With DFT (r2SCAN), we obtain for As4PS3Sc8 [R-3m] a highest phonon energy of 40 meV. With DFT (r2SCAN), we obtain for Cu2Nb [P6/mmm] a highest phonon energy of 37 meV. With DFT (r2SCAN), we obtain for LaPtGe [I41md] a highest phonon energy of 28 meV. With DFT (r2SCAN), we obtain for NaTl-type InNa a highest phonon energy of 24 meV. With DFT (r2SCAN), we obtain for Cu3Si [Pmmn] a highest phonon energy of 40 meV. With PBEsol + spin-orbit coupling, we obtain for α-WB [I41/amd] a highest phonon energy of 86 meV. Calculations on Ge6Ir7Lu4 [Im-3m] with DFT (r2SCAN) yield a highest phonon energy of 32 meV. With DFT (PBEsol), we obtain for NbSe3 [P2_1/m] a highest phonon energy of 39 meV. Calculations on Er3Ir3Ga8 [Immm] with DFT (r2SCAN) yield a highest phonon energy of 32 meV. Calculations on TaRh2Zn [I4/mmm] with PBEsol + spin-orbit coupling yield a highest phonon energy of 30 meV. With DFT (r2SCAN), we obtain for Ge2Sc3 [P4/mbm] a highest phonon energy of 33 meV. Calculations on In2LaPd [Cmcm] with DFT (r2SCAN) yield a highest phonon energy of 20 meV. Calculations on Cu2GeLa2Si [P-6m2] with DFT (r2SCAN) yield a highest phonon energy of 38 meV. With DFT (r2SCAN), we obtain for boron carbide (B13C2) a highest phonon energy of 200 meV. Calculations on NdP2Rh2 [P4/nmm] with DFT (r2SCAN) yield a highest phonon energy of 50 meV.